{"formula": "Ru0.133Al0.867P", "sg": "F-43m", "case": "random alloy", "xc": "r2SCAN", "formation enthalpy [eV/atom]": -0.6}
{"formula": "La3Mg3Ir", "sg": "Fd-3m", "xc": "r2SCAN", "density of states at the Fermi level [per eV per atom]": 0.87}